Calculated properties

V2AlC MAX phase, +4.5% strain along the [1-100] axis, no transverse cell relaxation | DFT (r2SCAN) | theoretical energy gap: 0.0 eV; vs measured: unstrained V2AlC (MAX phase, P63/mmc): band gap 0 eV (a metal, no gap)
α-CF4 (C2/c), +0.5% biaxial strain in the (001) plane | G0W0+BSE | binding energy E_bind of the lowest momentum-direct exciton: 3.631 eV | EX (lowest bright state): 12.03 eV | index of refraction at 589 nm (excitons included): 1.295
orthorhombic Zr5Sb3O (No. 62) | DFT (r2SCAN) | magnetic moment per atom: 0.0 μB per atom
rhombohedral Li4Tb3BiSe8 (No. 166) | DFT (r2SCAN) (remark: 4f levels left out) | convex hull distance ΔE_hull: 4 meV/atom | ρ: 5.91 g/cm3 | formation enthalpy with spin-orbit coupling: -1.651 eV per atom
tetragonal YBi2O3Cl3 (No. 129) | hybrid DFT (HSE06) | theoretical direct band gap: 4.08 eV | ρ: 6.28 g/cm3 | energy relative to competing phases: 26 meV/atom
monoclinic RaSr2Mn2Si4O14 (No. 5) | r2SCAN+U | ΔEf: -3.0 eV per atom
tetragonal ScNbGe(001) (No. 139), 14.8 Å thick film | r2SCAN+SOC | specific surface energy: 1.0 J m-2
AuInCr4S8 (F-43m) | DFT (r2SCAN) | Au root mean square displacement (1D RMSD) at 0 K: 0.042 Å | In root mean square displacement (1D RMSD) at 0 K: 0.038 Å | Cr root mean square displacement (1D RMSD) at 0 K: 0.041 Å | S root mean square displacement (1D RMSD) at 0 K: 0.048 Å
orthorhombic K2CuFe2(SH)S3 (No. 39) | DFT (r2SCAN) | ΔEf: -0.7 eV per atom
tetragonal GaHfS (No. 129) | DFT (r2SCAN) | intraband plasma frequency: 4.88 eV | root-mean-square Fermi velocity: 6.31 ×10⁵ m/s | electrical resistivity times electron MFP: 17.2 ×10⁻¹⁶ Ω m² | min. plasma freq.: 1.41 eV | maximum Drude plasma frequency: 5.89 eV | ρ × λ (best axis): 12.2 ×10⁻¹⁶ Ω m²
GeTe2 (P-3m1) | r2SCAN+rVV10 | magnetic moment per atom: 0.0 μB per atom
SmCo2Si2 (I4/mmm) | DFT (r2SCAN) | reflectance at a wavelength of 450 nm: 39 % | reflectance at a wavelength of 550 nm: 41 % | reflectance at a wavelength of 633 nm: 45 % | reflectance at a wavelength of 650 nm: 47 %
rhombohedral Ni2IrPt (No. 166), Mössbauer signal from 193Ir nuclei | DFT (r2SCAN) | δIS (Ir, rel. to Ir metal): 0.65 mm/s
tetragonal Mg2Pt9Au (No. 123) | DFT (r2SCAN) | C11: 285 GPa | C12: 188 GPa | C13: 178 GPa | C33: 290 GPa | C44: 77.7 GPa | C66: 104 GPa
a-Si0.78Zr0.22OxNy (N/(N+O) = 0.21) | r2SCAN+rVV10 (remark: a learned potential made the glass; this method failed its lab check; its conductivities tend to be low) | 100 K thermal conductivity by the Allen-Feldman (AF) method: 0.400 W m-1 K-1 | 150 K thermal conductivity by the Allen-Feldman (AF) method: 0.569 W m-1 K-1 | 200 K thermal conductivity by the Allen-Feldman (AF) method: 0.691 W m-1 K-1 | 250 K thermal conductivity by the Allen-Feldman (AF) method: 0.782 W m-1 K-1 | 400 K thermal conductivity by the Allen-Feldman (AF) method: 0.946 W m-1 K-1 | 500 K thermal conductivity by the Allen-Feldman (AF) method: 1.01 W m-1 K-1
GaN(0001)/OsB2 interface | r2SCAN with HSE06 band edges (remark: this method failed its lab check) | electron Schottky barrier: 0.46 eV | hole Schottky barrier: 2.69 eV
Hg3CrO2F6 (C2/m) | r2SCAN+U+rVV10 | theoretical energy gap: 0.9 eV
tetragonal Ag2In2SnSb (No. 115) | DFT (PBEsol) | ρ: 7.763 g/cm3 | average nearest-neighbor distance: 2.872 Å | length of lattice vector a: 4.707 Å | unit-cell parameter c: 6.620 Å | ⟨dNN⟩ (Ag site, 8-fold coordination): 2.877 Å
trigonal RbNaPtC2 (No. 156) | DFT-LDA | lowest optical phonon frequency at Γ (imaginary shown as negative): 42.12 1/cm
wurtzite AlN (P63mc) | DFT (r2SCAN) | static dielectric constant: 8; vs measured: static permittivity 9.14 (wurtzite, average)
orthorhombic SrCa2In2Ge (No. 63) | DFT (r2SCAN) | bulk modulus B0: 37 GPa
monoclinic CaInF5 (No. 15) | DFT (r2SCAN) | highest phonon frequency ω_max: 627 1/cm | frequency of the highest longitudinal optical (LO) mode at the Γ point: 627 1/cm | mean vibrational frequency: 246 1/cm | Debye temperature from the mean phonon frequency: 473 K | largest frequency gap in the phonon band structure: 33 1/cm | zero-point energy: 45.8 meV/atom
orthorhombic Ca2MgReN4 (No. 31) | r2SCAN shifted to the HSE06 gap | refractive index along the a axis at 589 nm: 2.05 | refractive index nb at 589 nm: 2.12 | nc(589 nm): 2.33
monoclinic AgAuCl4 (No. 15), holes | r2SCAN with spin–orbit coupling (remark: The undoped crystal's own electrons and holes change the coefficient by 10 μV/K or more up to 10¹⁸ per cm³ at 600 K and up to 10¹⁹ at 900 K, and the second set's often at heavier doping and lower temperature too. Those values, of which some even have their sign reversed, hang on the gap, and on giving electrons and holes the same relaxation time. r2SCAN usually makes a gap too narrow. HSE06 gives these bands a gap of 1.83 eV) | 900 K Seebeck coefficient when doped to 1e+19 carriers per cubic centimeter: 242 μV/K | 900 K Seebeck coefficient when doped to 1e+20 carriers per cubic centimeter: 389 μV/K | 900 K Seebeck coefficient when doped to 1e+21 carriers per cubic centimeter: 203 μV/K
rhombohedral Ba7EuIr2O12 (No. 155) | DFT (r2SCAN) | absolute local spin moment on Eu including SOC: 6.17 μB
NaCo3Ru4O12 (Im-3), (310) surface | DFT (r2SCAN) | specific surface energy: 1.6 J m-2
tetragonal Ca5Au4Ge (No. 123) | DFT (r2SCAN) | bandwidth of hyperbolic dispersion: 0.00 eV | ⟨ε2^inter⟩ (800–2500 nm): 19
rhombohedral MoS2(0001) with a BeO(0001)A overlayer | r2SCAN+rVV10 | W_sep: 0.38 J m-2 | minimum atom–atom distance between film and substrate: 3.02 Å | dipole-induced potential shift at the interface: 0.07 eV
BaSrMgB2S6 (Cm), +1% biaxial strain in the (100) plane | DFT (r2SCAN) (remark: without LO-TO splitting) | highest-frequency Γ mode without LO–TO splitting: 855 1/cm
TaS2, sheet, two layers, parallel, S over a hollow | LDA (VWN) | theoretical energy gap: 0.0 eV
rhombohedral Pd2Cu2Zn (No. 160) | HSE06+D3 | magnetic moment per atom: 0.0 μB per atom
trigonal YTiTaO6 (No. 163) | DFT (r2SCAN) | elastic stiffness c33: 192.5 GPa | elastic stiffness c44: 82.04 GPa | isotropic Poisson ratio (VRH): 0.297 | longitudinal sound speed in the polycrystalline material: 6.692 km s⁻¹ | speed of sound (shear waves, polycrystal): 3.596 km s⁻¹ | ΘD (elastic): 515.6 K